Calculated properties

PET-OMat-S (machine-learned potential) run on cubic Zn2AgTi [Fm-3m, cubic] finished: unit cell volume = 250.6 Å³, number of atoms in the cell = 16
PBEsol run on LaRu3GeSi [P6/mmm] finished: unit-cell volume = 200.6 Å³, number of atoms in the cell = 12
SOGGA run on monoclinic AgCo2Zr2 [C2/m, monoclinic] (remark: doubtful) finished: unit cell volume = 158.0 Å³, number of atoms in the cell = 10
r²SCAN+rVV10 run on monoclinic InCuSe2 [P2/m, monoclinic] finished: unit-cell volume (8 atoms) = 195.3 Å³
HSE06 run on rhombohedral TiZnLu2O6 [R-3, rhombohedral] finished: unit cell volume (hexagonal axes) = 349.7 Å³, number of atoms in the cell = 30
BLYP run on monoclinic Mo3ZrN4 [P2/m, monoclinic] finished: unit cell volume (8 atoms) = 88.98 Å³, volume per atom = 11.12 Å³
PBE run on monoclinic Cu3KTe2 [C2/m, monoclinic] finished: volume of the conventional unit cell (Z = 4) = 581.8 Å³, volume per atom = 24.24 Å³
PET-MAD-S 1.6 (machine-learned potential) run on Zr6GeSb2 [P-6] finished: volume of the unit cell (Z = 1) = 198.8 Å³, volume per atom = 22.09 Å³
r2SCAN run on monoclinic AgKO2 [C2/c, monoclinic] finished: cell volume (16 atoms) = 314.5 Å³, volume per atom = 19.65 Å³
PET-OMat-S (machine-learned potential) run on Ti2Ru8Zn3InGa2 [I4/mmm] finished: volume of the conventional unit cell (Z = 2) = 461.0 Å³
r²SCAN+rVV10 run on monoclinic LaRbI4 [C2/c, monoclinic] finished: unit cell volume (24 atoms) = 1422 Å³
vdW-DF3-opt2 run on orthorhombic Ni3B [Pnma, orthorhombic] finished: cell volume V (Z = 4) = 148.6 Å³, volume per atom = 9.290 Å³